Computed values

When the (111) surface of Cs2P3 (Fmmm) (ending in Cs over P, Cs and P, from the bulk band edges) is calculated with r²SCAN+rVV10, the conduction band minimum below the vacuum level is 1.51 eV.
When the (100) surface of Y2ScInN4 (Pmm2) (11.9 Å film) is calculated with DFT (r2SCAN), the conduction band minimum below the vacuum level is 2.12 eV.
When the (100) surface of BaZnTiSe4 (P4/nbm) (4.1 Å film) is calculated with hybrid DFT (HSE06), the conduction band minimum below the vacuum level is 3.16 eV.
When V2ZnSrO7(100) surface (P2_1/c) (outermost layer O, subsurface O and SrZnVO2, from the bulk band edges) is calculated with hybrid DFT (HSE06), the conduction band minimum below the vacuum level is 4.03 eV.
When stannite SnMnCu2Se4(103) surface (outermost layer Cu, subsurface Se and Sn, from the bulk band edges) is calculated with hybrid DFT (HSE06), the conduction band minimum below the vacuum level is 4.70 eV.
When Al2Ca3O6(103) surface (I4/mmm) (outermost layer 2 O, subsurface Al and Ca, from the bulk band edges) is calculated with hybrid DFT (HSE06), the conduction band minimum below the vacuum level is 1.04 eV.
We ran hybrid DFT (HSE06) on WCrLaCaO6(10-1) surface (Pc) (outermost layer half a plane of O, subsurface O, CaLaCrW, O, 2 O and 2 O, from the bulk band edges) and found that its conduction band minimum below the vacuum level is 2.62 eV.
When VMnCa2O6(010) surface (P2_1/m) (outermost layer Ca2O2, subsurface 2 O, from the bulk band edges) is calculated with hybrid DFT (HSE06), the conduction band minimum below the vacuum level is 1.73 eV.
When Rb2Cu(H2P2O7)2·2H2O(010) surface (P-1) (outermost layer half a plane of O, subsurface H, from the bulk band edges) is calculated with DFT (r2SCAN), the conduction band minimum below the vacuum level is 5.15 eV.
When the (100) surface of RbNa2SbO4 (I-42m) (8.9 Å film) is calculated with r²SCAN+D3(BJ)-ATM, the conduction band minimum below the vacuum level is 3.45 eV.
When AuLiS(010) surface (Fddd) (outermost layer S, subsurface half a plane of Li and 2 Au, from the bulk band edges) is calculated with DFT (r2SCAN), the conduction band minimum below the vacuum level is 3.81 eV.
We ran r²SCAN+rVV10 on PbO-type FeSe(001) surface (outermost layer Se, subsurface 2 Fe, from the bulk band edges) and found that its conduction band minimum below the vacuum level is 4.33 eV.
When Pr(HPO3)(H2PO2)·2H2O(010) surface (P2_12_12_1) (outermost layer HO, subsurface H, from the bulk band edges) is calculated with hybrid DFT (HSE06) (remark: 4f levels left out), the conduction band minimum below the vacuum level is 0.96 eV.
When the (0001) surface of hexagonal LaH3O3 (P63/m) (5.7 Å film) is calculated with DFT (PBEsol), the conduction band minimum below the vacuum level is 1.53 eV.
When the (10-10) surface of MgZnMnF6 (P-31c) (ending in ZnF2 (out of MgZnF4) over MgF2 (out of MgZnF4) and Mn2F4, from the bulk band edges) is calculated with hybrid DFT (HSE06), the conduction band minimum below the vacuum level is 1.88 eV.
When Mg4TeSe2S(001) surface (P-4m2) (outermost layer half a plane of Te, subsurface Mg, from the bulk band edges) is calculated with hybrid DFT (HSE06), the conduction band minimum below the vacuum level is 4.58 eV.